formula & functional & remark & result \\
\hline
melt-quenched amorphous W58Ta37Y5 & r2SCAN & a learned potential made the glass; some cells are partly ordered; this method failed its lab check & total thermal conductivity at 100 K 2.10 W/m·K; total thermal conductivity at 150 K 2.99 W/m·K; total thermal conductivity at 200 K 3.84 W/m·K; total thermal conductivity at 250 K 4.69 W/m·K; total thermal conductivity at 400 K 7.21 W/m·K; total thermal conductivity at 500 K 8.91 W/m·K \\
melt-quenched amorphous W45Al25Hf15Si15 & r2SCAN & a learned potential made the glass; some cells are partly ordered; this method failed its lab check & total thermal conductivity at 600 K 7.66 W/m·K \\
melt-quenched amorphous W65Al19Ni16 & r2SCAN & a learned potential made the glass; some cells are partly ordered; this method failed its lab check & total thermal conductivity at 100 K 1.90 W/m·K; total thermal conductivity at 150 K 2.71 W/m·K; total thermal conductivity at 200 K 3.49 W/m·K; total thermal conductivity at 250 K 4.26 W/m·K; total thermal conductivity at 400 K 6.59 W/m·K; total thermal conductivity at 500 K 8.17 W/m·K \\